DFT results

* Hf1 N6 Y4 Zr1 (space group #12): r2SCAN+SOC unit cell volume 324.1 Å³, number of formula units Z 2
* C2 Pb3 Si3 (space group #156): PET-OMAD-S (machine-learned potential) unit cell volume 184.1 Å³, number of formula units Z 1